compound  symmetry  functional  result
wurtz-stannite Cu2HgSiSe4  -  r²SCAN  conventional cell volume (16 atoms) 360.5 Å³
orthorhombic Pb3CdS4  Pmmm  GGA-PBE  conventional cell volume 203.5 Å³; number of formula units Z 1; volume per atom 25.43 Å³
cubic Pt3Ga7  Im-3m  r2SCAN+rVV10  conventional cell volume (40 atoms) 673.2 Å³
rhombohedral Rh6Al6SiGe2  R-3  PET-MAD-S 1.6 (machine-learned potential)  conventional cell volume (hexagonal axes, 45 atoms) 679.5 Å³
orthorhombic PtPdGeSi  Pmn21  GGA-PBEsol  conventional cell volume 123.1 Å³; number of formula units Z 2
monoclinic ScInAl2N4  C2/m  PET-OMat-S (machine-learned potential)  conventional cell volume (16 atoms) 165.0 Å³
Zr2Mn7  Cm  r²SCAN  conventional cell volume 581.8 Å³; number of atoms in the cell 36; volume per atom 16.16 Å³
MnAl6C5  P2/c  r²SCAN  conventional cell volume (Z = 2) 274.8 Å³; volume per atom 11.45 Å³
hexagonal La2PdSb2  P63mc  r2SCAN+rVV10  conventional cell volume 290.5 Å³; number of formula units Z 2
tetragonal Cs2SnGeBr6  P4/mmm  GGA-PBEsol  conventional cell volume (10 atoms) 357.7 Å³; volume per atom 35.77 Å³
monoclinic Ba2CeThP4  P2/m  r2SCAN+rVV10  conventional cell volume (8 atoms) 234.0 Å³
monoclinic Ta4NbSi2B  Cc  GGA-PBE  conventional cell volume (Z = 4) 483.5 Å³; volume per atom 15.11 Å³